First-principles data

Q: What does HSEsol give for rhombohedral FeMn3Hf2 (R-3m) ([0001] axis strained uniaxially by +2%)?
A: The electronic DOS in a window of about ±0.2 eV centered on the Fermi energy is 0.287 states/eV per atom, the DOS spin polarization near EF is 55.18 % and the maximum spin magnetic moment on a single atom is 3.761 μ_B.

Task: estimate the r2SCAN+U result for Ba2CaAg2CuF14 (C2/c).
Answer: net spin moment 0.00 μ_B/atom

Q: What does DFT (r2SCAN) give for tetragonal AlCuPd6 (P4/mmm)?
A: The plasma energy is 5.80 eV, the root-mean-square Fermi velocity is 4.47 ×10⁵ m/s, the product of electrical resistivity ρ and carrier mean free path λ is 7.87 ×10⁻¹⁶ Ω m², the min. plasma freq. is 5.78 eV, the largest principal plasma frequency is 5.81 eV and the product of bulk resistivity and mean free path (ρ0λ) along the optimal axis is 7.83 ×10⁻¹⁶ Ω m².

Q: What does r2SCAN+rVV10 give for rhombohedral YCe3Cs4Se8 (R-3m)?
A: The formation enthalpy is -2.02 eV atom⁻¹.

Q: What does r2SCAN+rVV10 with HSE06 band edges give for an antimony vacancy in tetragonal AlGa2Sb3 (I-4m2) (2c site (0, 0.5, 0.25), most favorable growth conditions for this defect) (remark: further charges may be stable)?
A: The ΔHf (EF = E_VBM + Eg/2) is 2.54 eV.

Q: What does DFT (r2SCAN) give for orthorhombic GaAuLa4N (Cmcm)?
A: The density of states at the Fermi level is 0.91 per eV per atom.

Task: estimate the Boltzmann equation in r2SCAN result for tetragonal TlNbTi2 (P4/mmm) (temperature: 300) (remark: without scattering by electrons; metallic, and in good metals electrons carry most of the heat; the lattice part leaves out scattering by electrons, so may be too high).
Answer: average κL at 300 K (BTE, r2SCAN) 7.92 W m-1 K-1, minimum over directions of the lattice thermal conductivity κl at 300 K from r2SCAN Boltzmann transport 4.82 W m-1 K-1 and lattice thermal conductivity anisotropy ratio κ_max/κ_min at 300 K (BTE, r2SCAN) 1.96

Task: estimate the DFT (r2SCAN) result for monoclinic Ir2Tm5 (C2/c).
Answer: density of states at the Fermi level 0.79 per eV per atom

Task: estimate the hybrid DFT (HSE06) result for monoclinic ScAlNa2Te4 (P2/m).
Answer: computed minimum direct energy gap 0.945 eV

Q: What does DFT (r2SCAN) give for ScTiCo4Al2 (P4/mmm) (remark: metallic, and in good metals electrons carry most of the heat)?
A: The ratio of bulk modulus to shear modulus is 1.35, the longitudinal elastic wave velocity (vl) is 6.85 km s⁻¹, the vt is 4.18 km s⁻¹, the mean sound speed is 4.62 km s⁻¹, the Debye temperature θD is 588 K and the minimum lattice thermal conductivity is 1.5 W m-1 K-1.

Task: estimate the hybrid DFT (HSE06) result for trigonal Ta2Mn2Mg2O9 (P-3c1).
Answer: net spin moment 0.00 μ_B/atom

Q: What does DFT (r2SCAN) give for hexagonal RuCoTa (P6_3/mmc)?
A: The ε2^inter(0.5 eV) is 54, the ε2^inter(0.75 eV) is 36, the ε2^inter(1 eV) is 29, the ε2^inter(1.25 eV) is 26, the ε2^inter(1.5 eV) is 27 and the ε2^inter(2 eV) is 30.

Q: What does hybrid DFT (HSE06) give for interstitial Cu in CaF2 (Fm-3m)?
A: The transition level ε(2+/+) measured from the VBM is 3.22 eV, the transition level ε(2+/+) measured down from the CBM is 6.23 eV, the transition level ε(+/0) measured from the VBM is 7.51 eV, the transition level ε(+/0) measured down from the CBM is 1.93 eV, the transition level ε(0/-) measured from the VBM is 7.67 eV and the transition level ε(0/-) measured down from the CBM is 1.78 eV.

Q: What does DFT (r2SCAN) give for TaNbB3 (Cmcm)?
A: The bare intraband plasma frequency ħω_p is 5.81 eV, the smallest principal Drude plasma energy ħω_p is 4.95 eV, the energy of the lowest-lying plasmon is 23.55 eV, the plasmonic quality factor −ε1/ε2 at 633 nm is 0.28, the solar absorptance of an opaque sample is 35 % and the luminous transmittance T_lum for a 10 nm thin film is 25 %.

Q: What does DFT (r2SCAN) give for monoclinic RhYGe3 (P2/m)?
A: The average QTAIM atomic volume of Y is 16.0 Å³, the average QTAIM atomic volume of Rh is 20.5 Å³ and the average QTAIM atomic volume of Ge is 20.0 Å³.

Task: estimate the DFT (r2SCAN) result for tetragonal NiCoYSi2 (I-4m2).
Answer: ε2^inter(3 eV) 11 and ε2^inter(5 eV) 7.9